DFT results

crystal; symmetry; system; lab value; theory; remark; result
BaCu4S3; Cmcm; Co on Cu's site, site 8f at 0 0.5 0.13, in the growth that favours it most; -; r²SCAN with HSE06 band edges; The perfect crystal gains by a distortion that a defect or a carrier set off in another calculation, so it is probably unstable at 0 K, and these numbers are for the undistorted form; "formation energy in the +1 charge state with the Fermi level at the valence band maximum 0.19 eV; formation energy in the 0 charge state with the Fermi level at the valence band maximum 0.66 eV; formation energy in the -1 charge state with the Fermi level at the valence band maximum 2.23 eV"
CsRbHg2F8; I-4; -; -; r2SCAN meta-GGA; -; hole effective mass in the ab plane 7.5 m_e
Dy2W3O12; C2/c; -; -; r2SCAN meta-GGA; -; "density of states effective mass for electrons 2.8 m_e; effective density of states in the conduction band at 300 K 1.2e+20 cm^-3; energy offset of the second conduction band from the first 0.00 eV; valence-band hole effective mass 4.8 m_e; DOS effective mass m*_DOS (holes) 6.7 m_e; effective density of states at the valence band edge at 300 K 4.4e+20 cm^-3"
In2 Rh1 Y1; Cmcm; -; -; r2SCAN meta-GGA; -; "small-sphere absorption in water over the 400–700 nm range 16 μm²/μm³; small-sphere absorption in water over the 700–1350 nm range 6.6 μm²/μm³"
Ag1 O7 Se2 Ta1; Cmcm; -; -; r²SCAN+rVV10 shifted to the HSE06 gap; -; "refractive index along the a axis at 589 nm 1.97; refractive index along the b axis at 589 nm 2.15; refractive index for 589 nm light polarised parallel to the c-axis 2.19"
Ga1 Np1 O6 Sr1; P3̄1c; 237Np nuclear gamma resonance (NGR) spectrum; -; r2SCAN meta-GGA; -; "isomer shift at Np nuclei (NpAl₂ standard) -81 mm/s; Np quadrupole coupling constant 29.69 mm/s; principal EFG component Vzz at the Np site 15.2 ×10²¹ V/m²; EFG asymmetry (Np) 0.00"
Cu2 S4 Sn1 Tl2; Ibam; -; -; RPBE; -; formation energy from the elements -0.30 eV per atom
Ca1 Ir3 Ti2; P4/mmm; -; -; r2SCAN meta-GGA; -; "calcium 3d density of states at the Fermi energy per eV per calcium atom 0.39; titanium 3d density of states at the Fermi energy per eV per titanium atom 0.55; iridium 5d density of states at the Fermi energy per eV per iridium atom 0.30"
ZrP₂O₇ (zirconium diphosphate); Pnnm; As_{P}, site fraction 1/8; -; HSE06 hybrid DFT; -; "theoretical widest DOS gap near the Fermi level EF 6.161 eV; theoretical gap between the highest occupied and lowest unoccupied levels 6.161 eV"
melt-quenched amorphous TiO₂-WO₃-SiO₂ (molar ratio 67:24:9); -; -; -; r²SCAN+rVV10; a learned potential made the glass; ρ 4.40 g cm⁻³
Ca1 H12 O12 P6 Sn1; R3̄; -; -; r²SCAN+rVV10; -; "Ca phonon band center 220 1/cm; Sn phonon band center 201 1/cm; H phonon band center 1402 1/cm; P phonon band center 491 1/cm; O phonon band center 463 1/cm"
LuNiO3; Imma; -; -; r²SCAN+U; -; "logarithmic derivative of the magnetic moment with respect to volume 1.31; bulk modulus 176 GPa"
cubic indium monotelluride (100) on a tetragonal boron arsenate (100) substrate; -; -; -; r²SCAN+rVV10; -; "minimum interfacial distance 2.60 Å; interfacial dipole -0.332 eV"
Sc2NiGe3; Cm; -; -; r2SCAN meta-GGA; -; K0 105 GPa
Nb1 Ni1 Pt1 Ta1; P4mm; -; -; r2SCAN meta-GGA; -; K0 226 GPa
Lu₅Si₃/silicon (100) Schottky contact, with B segregation; -; -; -; r2SCAN meta-GGA; -; interface energy per unit area 0.82 J m⁻²
Bi5 Cs1 Ti3; P6/mmm; -; -; r²SCAN+rVV10; -; average volume per atom 30.2 Å3/atom
AlTa8IO25; I-4; (121) surface; -; r2SCAN meta-GGA; may be polar; surface formation energy 0.99 J m⁻²
K3 O8 Pa1 Si2; P3̄m1; -; -; r2SCAN meta-GGA; -; "shortest Si–O bond length 1.57 Å; shortest Pa–O bond length 2.17 Å; shortest K–O bond length 2.48 Å"
Ba1 O8 Si1 V2; P3̄; -; -; r2SCAN meta-GGA; -; elastic modulus c15 3.2 GPa
zircon-type yttrium chromate(V); -; -; -; r²SCANh; -; formation energy from the elements -2.78 eV per atom
In2 Pt3 Zn1 Zr3; Amm2; -; -; r2SCAN meta-GGA; -; "color coordinate L* 79; CIELAB red-green coordinate a* -1; colour coordinate b* 4; C*ab 4"
Au1 Pt7; Fm3̄m; -; -; GFN1-xTB (tight binding); -; lowest zone-center optical phonon frequency (negative if imaginary) 77.49 1/cm
Sb2 Sn1 Zr6; P6̄2m; -; -; r2SCAN meta-GGA; -; "color coordinate L* 77; CIELAB red-green coordinate a* 11; colour coordinate b* 17; C*ab 20"
Hf2 P1 Sc1; Cmcm; -; -; r2SCAN meta-GGA; -; "N(EF) including spin-orbit coupling 0.51 per eV per atom; cohesive energy Ec including the spin-orbit interaction 5.69 eV per atom"
S2 Sc3 Se2; C2/m; (100) surface plane, top layer half a layer of Sc, then SeS; -; r2SCAN meta-GGA; -; vacuum work function 2.28 eV
Cu2 Li3 Na1 Sn2; I4̄2d; -; -; r²SCAN, for the best-conducting or the mean polarisation; -; energy ħω_pl of the lowest plasma resonance (highest-conductivity or mean polarisation) 2.13 eV
Ag1 Ca6 Pt1; Amm2; -; -; r2SCAN meta-GGA; -; density of electronic states at εF 0.71 per eV per atom
kusachiite (copper bismuthate); -; -; -; r²SCAN+U; -; net magnetic moment μ 0.00 μB per atom
Ca2FeNbO6; P1; -; -; r2SCAN meta-GGA; -; formation energy from the elements -2.85 eV per atom
Cu2Te; P4/nmm; -; Cu2Te (hexagonal, P6/mmm): formation enthalpy -41.8 kJ/mol (298 K); r²SCAN+rVV10+SOC; -; formation energy from the elements 0.05 eV per atom
Ba1 Na2 Si1 Te4; I4̄2m; -; -; SCAN; -; harmonic average of the effective mass of holes over crystal directions 0.730 m_e